Compound  Space group  System  Method  Remark  Result
Ag₂K₃Br₇  I4/mmm  -  r2SCAN+rVV10  -  reflectance (450 nm) 2 %; reflectance (550 nm) 4 %; reflectance (633 nm) 25 %; reflectance (650 nm) 28 %
Ga₂InScN₄  C2/m  -  HISS  -  volume 10.4 Å³/atom
Fd-3m Si(110) on I-42d AgAlS2(110)  -  -  HSE06 hybrid DFT  this method missed its lab check  valence offset (film less substrate) 1.71 eV; conduction offset (film less substrate) -0.35 eV
Rb₃BS₃  P2₁/c  -  diffusion Monte Carlo on cohesion (with LDA's fixed nodes, against r2SCAN+rVV10)  -  correction by diffusion Monte Carlo to the cohesive energy -0.08 eV per atom
Mg2MnAsO6  P1  at 600 K  r2SCAN+U  -  lattice thermal conductivity (a) 6.5 W/(m K); lattice thermal conductivity (b) 5.9 W/(m K); lattice thermal conductivity (c) 6.6 W/(m K)
MnS₂  R-3m  sheet, 3 layers  rev-vdW-DF2  -  cleavage energy 0.36 J/m2
Ba2LuPO6  Fm-3m  -  HSE06 hybrid DFT  without LO-TO splitting  highest zone-center phonon frequency 780 cm-1
ScRu4ZnGa2  P4/mmm  -  r2SCAN meta-GGA  -  states at the Fermi level per eV per atom of its element (Sc 3d) 0.29; states at the Fermi level per eV per atom of its element (Ru 4d) 1.23; states at the Fermi level per eV per atom of its element (Zn 3d) 0.058; states at the Fermi level per eV per atom of its element (Ga 4s) 0.048; states at the Fermi level per eV per atom of its element (Ga 4p) 0.20